Compound; Symmetry; Theory; Energy above the convex hull [meV atom⁻¹]; Cohesive energy [eV/atom]; Density of states at the Fermi level [per eV per atom]; γ_band [mJ/(mol K²)]; D_calc [g/cm3]; Energy of formation including the spin-orbit interaction [eV/atom]
La₃Al₄Sn₂; P6̄2m, #189; DFT (r2SCAN); 69; 4.22; 0.26; 5.58; 5.53; -0.586